{"compound": "tetragonal Cu₂ZnGeSe₄(101) with a trigonal SnSe₂(0001) overlayer", "method": "r²SCAN+rVV10 with HSE06 band edges", "valence-band edge of SnSe₂ above that of Cu₂ZnGeSe₄ [eV]": -0.57, "conduction-band edge of SnSe₂ above that of Cu₂ZnGeSe₄ [eV]": -0.10}
{"compound": "rhombohedral MgTiO₃(011̄2) with a hexagonal AlN(112̄0) overlayer", "method": "r²SCAN+rVV10 with HSE06 band edges", "valence-band edge of AlN above that of MgTiO₃ [eV]": 1.30, "conduction-band edge of AlN above that of MgTiO₃ [eV]": 1.68}
{"compound": "cubic Cu₃TaS₄(110) with a cubic GaSb(110) overlayer", "method": "r²SCAN+rVV10 with HSE06 band edges", "valence-band edge of GaSb above that of Cu₃TaS₄ [eV]": 1.21, "conduction-band edge of GaSb above that of Cu₃TaS₄ [eV]": -1.02}
{"compound": "orthorhombic Ca₃GeO(100) with a monoclinic MgV₂O₆(001) overlayer", "method": "r²SCAN+rVV10 with HSE06 band edges", "valence-band edge of MgV₂O₆ above that of Ca₃GeO [eV]": -3.83, "conduction-band edge of MgV₂O₆ above that of Ca₃GeO [eV]": -0.462}
{"compound": "cubic Si(111) with a CaFe2O4-type SrY₂O₄(001) overlayer", "method": "r²SCAN+rVV10 with HSE06 band edges", "valence-band edge of SrY₂O₄ above that of Si [eV]": -3.94, "conduction-band edge of SrY₂O₄ above that of Si [eV]": 0.250}
{"compound": "P-4m2 InGaP2(112) [zincblende (110)] on Ia-3 La2O3(110)", "method": "r²SCAN+rVV10 with HSE06 band edges", "valence-band edge of InGaP₂ above that of La₂O₃ [eV]": 2.42, "conduction-band edge of InGaP₂ above that of La₂O₃ [eV]": -0.71}
{"compound": "tetragonal Zr₃GeO₈(101) with a tetragonal HgCdTe₂(100) [zincblende (110)] overlayer", "method": "r²SCAN+rVV10 with HSE06 band edges", "valence-band edge of HgCdTe₂ above that of Zr₃GeO₈ [eV]": 2.91, "conduction-band edge of HgCdTe₂ above that of Zr₃GeO₈ [eV]": -2.37}
{"compound": "SiC(110) (F4̄3m) with a cubic In₂O₃(110) overlayer", "method": "r²SCAN+rVV10 with HSE06 band edges", "valence-band edge of In₂O₃ above that of SiC [eV]": -1.87, "conduction-band edge of In₂O₃ above that of SiC [eV]": -1.49}